r²SCAN gives YScPdPt (space group Amm2) a computed energy band gap of 0.00 eV. GGA-PBEsol predicts that Sn2CdZnP2As2 (space group C2) (remark: doubtful: the gap is so narrow that the bands may be crossed or inverted) has a computed energy band gap of 0.08 eV. HSE predicts that Ga3Co6Fe (space group P21/m) (uniaxial strain ε = +3% along [100]) has a computed energy band gap of 0.00 eV. HSE predicts that InAgAu4 (space group C2/m) (+1.6% axial strain along [001] at fixed cross-section) has a computed energy band gap of 0.00 eV. r²SCAN predicts that PdCr (space group Pnma) has a computed energy band gap of 0.00 eV. HSE predicts that TaScO4 (space group I-4m2) has a computed energy band gap of 4.26 eV. HSE predicts that AcZrAsO2 (space group Cmcm) has a computed energy band gap of 0.00 eV. HSE predicts that Sr2PrSbO6 (space group P21/c) (remark: 4f levels left out) has a computed energy band gap of 5.48 eV. r²SCAN+rVV10 predicts that C4H2Ag2O4 (space group P21/c) has a computed energy band gap of 1.96 eV. r²SCAN+U gives InNi3Rb2F12 (space group R-3m) a computed energy band gap of 0.00 eV. HSE gives Al3CoIr2 (space group P4/mmm) a computed energy band gap of 0.00 eV. r²SCAN predicts that Rh3Pa3Sb4 (space group I-43d) has a computed energy band gap of 0.45 eV. HSE12s predicts that Al2Ca6N (space group C2/m) has a computed energy band gap of 0.00 eV. HSEsol+SOC gives Mo2ZrWS8 (space group P-6m2) a computed energy band gap of 0.00 eV. HSE gives Al2ZnS4 (space group Fd-3m) a computed energy band gap of 3.43 eV. In experiments on Al2ZnS4 (Fd-3m), the band gap is 3.42 eV (spinel). GGA-PBEsol gives Ti2Al3Ta2 (space group R-3m) a computed energy band gap of 0.00 eV.